Simulation summary

L12 Ni3Sn (space group Pm-3m) by r²SCAN → volume-normalized absorption cross section of a small nanosphere in water (400–700 nm) 22 μm²/μm³, volume-normalized absorption cross section of a small nanosphere in water (700–1350 nm) 2.7 μm²/μm³
Zr-Ti-Ga compound ZrTi₂Ga₅ (space group I4/mmm) by r²SCAN → volume-normalized absorption cross section of a small nanosphere in water (400–700 nm) 10 μm²/μm³, volume-normalized absorption cross section of a small nanosphere in water (700–1350 nm) 4.4 μm²/μm³
Sr-Pd-Au compound Sr₂PdAu₂ (space group C2/m) by r²SCAN → volume-normalized absorption cross section of a small nanosphere in water (400–700 nm) 25 μm²/μm³, volume-normalized absorption cross section of a small nanosphere in water (700–1350 nm) 10 μm²/μm³
Nb-Pd-Ag compound NbPd₁₄Ag (space group P4/mmm) by r²SCAN → volume-normalized absorption cross section of a small nanosphere in water (400–700 nm) 14 μm²/μm³, volume-normalized absorption cross section of a small nanosphere in water (700–1350 nm) 3.0 μm²/μm³
Y₂AlB₂ (yttrium aluminum boride) (space group Cmmm) by r²SCAN → volume-normalized absorption cross section of a small nanosphere in water (400–700 nm) 12 μm²/μm³, volume-normalized absorption cross section of a small nanosphere in water (700–1350 nm) 7.3 μm²/μm³
Cu2 P1 Si1 Sr1 (space group I4mm) by r²SCAN → volume-normalized absorption cross section of a small nanosphere in water (400–700 nm) 13 μm²/μm³, volume-normalized absorption cross section of a small nanosphere in water (700–1350 nm) 10 μm²/μm³
As2 Sb1 Sn3 (space group Fmm2) by r2SCAN+rVV10 → volume-normalized absorption cross section of a small nanosphere in water (400–700 nm) 7.6 μm²/μm³, volume-normalized absorption cross section of a small nanosphere in water (700–1350 nm) 3.6 μm²/μm³
Ti-Cu compound Ti₅Cu (space group P-62m) by r²SCAN → volume-normalized absorption cross section of a small nanosphere in water (400–700 nm) 14 μm²/μm³, volume-normalized absorption cross section of a small nanosphere in water (700–1350 nm) 3.7 μm²/μm³
Ti-Mn-Ir compound Ti₂MnIr (space group Fm-3m) by r²SCAN → volume-normalized absorption cross section of a small nanosphere in water (400–700 nm) 6.4 μm²/μm³, volume-normalized absorption cross section of a small nanosphere in water (700–1350 nm) 1.7 μm²/μm³
Zr2Mo (space group C2/m) by r²SCAN → volume-normalized absorption cross section of a small nanosphere in water (400–700 nm) 11 μm²/μm³, volume-normalized absorption cross section of a small nanosphere in water (700–1350 nm) 5.1 μm²/μm³
Sc-Cu-Ga compound Sc₅CuGa₄ (space group P4/mmm) by r²SCAN → volume-normalized absorption cross section of a small nanosphere in water (400–700 nm) 14 μm²/μm³, volume-normalized absorption cross section of a small nanosphere in water (700–1350 nm) 4.5 μm²/μm³
Y₃BiSb₂ (yttrium bismuth antimonide) (space group Immm) by r2SCAN+rVV10 → volume-normalized absorption cross section of a small nanosphere in water (400–700 nm) 12 μm²/μm³, volume-normalized absorption cross section of a small nanosphere in water (700–1350 nm) 4.3 μm²/μm³